DFT results

At the DFT-LDA level, HfMoO$_4$ (P2$_1$, No. 4) shows a unit cell volume of 126.3 Å³ and a number of formula units Z of 2.

According to r2SCAN+rVV10, LaCdPSe (P$\bar{3}$m1, No. 164) has a volume of the unit cell (8 atoms) of 221.3 Å³ and a volume per atom of 27.66 Å³.

According to r2SCAN meta-GGA, KHCl$_2$ (R$\bar{3}$m, No. 166) has a unit cell volume (hexagonal axes) of 368.8 Å³ and a number of formula units Z of 3.

According to MACE-MPA-0+D3(BJ) (machine-learned potential), CaSnO3 (Amm2) has a volume of the unit cell of 134.8 Å³ and a number of atoms in the cell of 10.

According to r2SCAN+rVV10, HoCCl$_6$ (P$\bar{1}$, No. 2) has a cell volume of 1511 Å³ and a number of formula units Z of 8.

According to DFT-LDA, TaRuCoAl (Pmmm, No. 47) has a unit-cell volume (Z = 1) of 53.19 Å³.

According to SCAN, BaCaMg$_4$As$_4$ (Cmmm, No. 65) has a volume of the unit cell of 488.7 Å³, a number of formula units Z of 2 and a volume per atom of 24.43 Å³.

At the PET-OMAD-S+D3(BJ) (machine-learned potential) level, ordered Hf$_{0.5}$Zr$_{0.5}$SnS$_4$ (Pm, No. 6) shows a unit cell volume of 249.9 Å³ and a number of atoms in the cell of 12.